crystal, theory, remark, result
non-crystalline Ti₀.₆₅Hf₀.₂₅Y₀.₁O₁.₉₅, r2SCAN+rVV10, a learned potential made the glass, "constant-volume specific heat (harmonic approximation, 100 K) 0.177 J/g·K; constant-volume specific heat (harmonic approximation, 150 K) 0.280 J/g·K; constant-volume specific heat (harmonic approximation, 200 K) 0.362 J/g·K; constant-volume specific heat (harmonic approximation, 250 K) 0.423 J/g·K; constant-volume specific heat (harmonic approximation, 300 K) 0.468 J/g·K; constant-volume specific heat (harmonic approximation, 400 K) 0.527 J/g·K"
amorphous Hf56Ti44 oxide, r2SCAN+rVV10, a learned potential made the glass, "constant-volume specific heat (harmonic approximation, 500 K) 0.433 J/g·K; constant-volume specific heat (harmonic approximation, 600 K) 0.448 J/g·K"